- Mg2Ag (space group I4/mmm): r2SCAN E_f -0.2 eV/atom
- Sr2GaSnS5 (space group Cmc21): HSE06 calculated band gap including spin-orbit coupling 0.00 eV
- PbCdSn2Sb4 (space group I-4): rev-vdW-DF2 D(E) averaged from about 0.2 eV below to about 0.2 eV above E_F 0.459 states/eV per atom
- Al4Ge (space group I4/m): mBEEF average volume per atom 16 A^3/atom
- FeNiZn4CdAg (space group Pmmm), 1:1 superlattice: PBEsol+DMFT maximum PM-phase persistent d-shell moment 1.721 μ_B, maximum instantaneous local moment of a d shell 2.149 μ_B, m*/m_band 4.001
- AgNbS4 (space group P1): r2SCAN shifted to the HSE06 gap calculated absorption threshold measured from the band-gap energy 0.04 eV, direct absorption onset at α = 10 μm⁻¹ 2.08 eV, limiting efficiency of a 0.5-micrometre-thick solar cell based on the direct absorption spectrum 22.1 %
- Cd2Sn2As3Sb (space group C2), neutral Sn vacancy, 32-atom cell: PBEsol calculated energy gap between occupied and unoccupied states 0.032 eV
- Nb2Mo2S7Se (space group Pm), neutral S vacancy (site 6 of 7), 24-atom cell, from the pure elements: r2SCAN+D3(BJ)-ATM defect formation enthalpy ΔH_f 3.2 eV
- SrAu2GaSn (space group P4/nmm): r2SCAN Sn 5s orbital occupancy per atom 1.6, occupied Sn 5s band centre relative to E_F -7.26 eV, Sn 5p orbital occupancy per atom 3.0, occupied Sn 5p band centre relative to E_F -3.17 eV
- Cu2TlAlSeS3 (space group P1): PBEsol softest optical mode frequency at q = 0 (negative if unstable) 60.81 cm⁻¹
- SbTeSe (space group C2/m): r2SCAN+rVV10 B_0 26 GPa
- Ca3Pd4Al4 (space group I-43m): r2SCAN magnitude of C_Q(Pd) 97.3 MHz, maximum palladium nuclear quadrupole resonance (NQR) frequency 29.2 MHz, electric field gradient V_zz at Al -0.39 ×10²¹ V/m², EFG asymmetry parameter η at the Al site 0.00, magnitude of C_Q(Al) 1.38 MHz, maximum aluminum nuclear quadrupole resonance (NQR) frequency 0.414 MHz
- Sc2PdO (space group C2/m): r2SCAN reflectance dip wavelength 420 nm, reflectance at the local minimum of the reflection spectrum 27 %
- CaScAuTe3 (space group P2_1/m), (010) facet, film thickness 10.3 Å: PBEsol specific surface energy 0.6 J/m^2
- β-Ga2O3 (space group C2/m), Mg–C defect pair (MgGa–CO): r2SCAN (remark: the host may rearrange around C_O–Mg_Ga(+3)) (2+/3+) charge transition level above the VBM 1.41 eV
- Co2Al3 (space group P-3m1), (01-11) facet: r2SCAN work function Φ 4.4 eV
- W5B4C3 (space group P-6m2): r2SCAN E_f -0.3 eV/atom
- Ba3CaW2O6F8 (space group P1): HSE06 calculated E_gap 5.4 eV
- Rb6Sn5I6F10 (space group C2/m): r2SCAN+rVV10 mean atoms-in-molecules (AIM) basin volume for Rb 27.4 Å3, mean atoms-in-molecules (AIM) basin volume for Sn 25.4 Å3, mean atoms-in-molecules (AIM) basin volume for I 50.9 Å3, mean atoms-in-molecules (AIM) basin volume for F 16.8 Å3
- double perovskite Sr2MnMoO6 (space group P2_1/c), (001) facet, 2 O termination above MnMo, from the bulk band edges: HSE06 VBM depth below vacuum 5.7 eV
- Ru3Ga (space group I4/mmm), keeping the Mn3Ga lattice: PBEsol softest optical mode frequency at q = 0 (negative if unstable) 173.7 cm⁻¹
- C12H16CdN2O8 (space group C2/m): DSH calculated smallest valence-to-conduction band gap at the same k-point 6.829 eV
- Sr3P2S8 (space group R-3c): HSE06 electronic dielectric constant 3.88, optical refractive index 1.97, optical birefringence 0.012, electronic zero-frequency reflectivity R(0) 0.107, α_el 39.4 Å³ per formula unit
- inverse spinel NiGa2O4 (space group Imma): r2SCAN+U m_e* along a 0.27 mₑ, electron m* (∥ c) 0.28 mₑ, electron m* (∥ b) 0.31 mₑ